Simulation summary

r2SCAN+U predicts that Rb4Np3O10 [I4/mmm] has a spin polarization P of the electric current of 100 %.
r²SCAN predicts that Cu3OF5 [No. 4] has a spin polarization P of the electric current of -98 %.
r2SCAN+U predicts that the potassium plutonium fluoride KPu2F6 [No. 139] has a spin polarization P of the electric current of 100 %.